Calculated properties

Au2F2SSeSr2 in P4mm by r2SCAN -> unit cell volume (8 atoms) 154.6 Å³
RbSb in C2/m by r2SCAN+rVV10 -> unit cell volume (Z = 8) 767.4 Å³
InLiO8W2 in C2/c by PET-OMat-S (machine-learned potential) -> unit cell volume 582.2 Å³, number of atoms in the cell 48
O3PdSr in Pnma by r2SCAN -> unit cell volume (Z = 4) 247.4 Å³
BiInRb2Te4 in I-42m by r2SCAN+rVV10 -> unit cell volume 595.4 Å³, number of formula units Z 2
As2SSe2 in C2/m by r2SCAN+D3(BJ) -> unit cell volume 220.4 Å³, number of atoms in the cell 10
TaMoN2 in P3m1 by PET-OMAD-S (machine-learned potential) -> unit cell volume 81.75 Å³, number of formula units Z 2, volume per atom 10.22 Å³
Ba2Bi2Br2CaSr in R3m by r2SCAN -> unit cell volume (hexagonal axes) 989.1 Å³, number of formula units Z 3
Ba2LaO6Ru in P-1 by HSE06 (remark: not the ground state) -> unit cell volume 155.2 Å³, number of formula units Z 1
Al2MnSn in P42/mnm by r2SCAN -> unit cell volume (16 atoms) 291.0 Å³
As16BiSn8Zn7 in P1 by HSEsol -> unit cell volume (Z = 1) 815.4 Å³
Lu3MgO in Pm-3m by PBEsol -> unit cell volume (5 atoms) 100.7 Å³
BiCs3Te6Tm2 in C2/m by r2SCAN+rVV10 -> unit cell volume (24 atoms) 929.8 Å³
FeO24Ti11 in Immm by r2SCAN+U -> unit cell volume (Z = 2) 751.0 Å³
S2Te in P2 by r2SCAN+rVV10 -> unit cell volume 83.79 Å³, number of atoms in the cell 3
Bi3S2SbSe4 in Pm by PET-OMat-S+D3(BJ) (machine-learned potential) -> unit cell volume 270.1 Å³, number of formula units Z 1, volume per atom 27.01 Å³
AsBiK4Rb2 in Amm2 by HSE06 -> unit cell volume 707.4 Å³, number of atoms in the cell 16
Hf2TiOs2Pd2 in I4/mmm by r2SCAN -> unit cell volume 227.5 Å³, number of formula units Z 2, volume per atom 16.25 Å³
I4LiY in P2/m by r2SCAN+D3(BJ) -> unit cell volume (Z = 1) 222.3 Å³
CoIr3Ru in C2/m by r2SCAN (remark: doubtful) -> unit cell volume 271.3 Å³, number of formula units Z 4
2H-S2V by r2SCAN+rVV10 -> unit cell volume (Z = 2) 106.4 Å³
BaGe4N7Y in P63mc by r2SCAN -> unit cell volume 351.8 Å³, number of formula units Z 2
CaN6Ta4 in Cmcm by r2SCAN -> unit cell volume (44 atoms) 501.6 Å³, volume per atom 11.40 Å³
ClHOSn in Pmm2 by BLYP -> unit cell volume (Z = 1) 77.31 Å³
Ga5N2Sb3 in R3m by PBEsol -> unit cell volume (hexagonal axes, 30 atoms) 635.6 Å³
SnNb2GaSb2 in P-4m2 by PBEsol -> unit cell volume (6 atoms) 119.4 Å³
Ru in Im-3m by r2SCAN -> unit cell volume 27.86 Å³, number of atoms in the cell 2, volume per atom 13.93 Å³
Rb2SSeSiTe in C2/m by r2SCAN+rVV10 -> unit cell volume 838.1 Å³, number of atoms in the cell 24
AsO2Sc2 in I4/mmm by SevenNet-l3i5 (machine-learned potential) -> unit cell volume 148.4 Å³, number of atoms in the cell 10
Ag2F2Pb2SeTe in P4mm by r2SCAN -> unit cell volume (Z = 1) 171.8 Å³, volume per atom 21.47 Å³
FOSr in C2/m by PBEsol -> unit cell volume (12 atoms) 184.8 Å³, volume per atom 15.40 Å³
CN4Ti2 in P-3m1 by r2SCAN+rVV10 -> unit cell volume (Z = 1) 72.87 Å³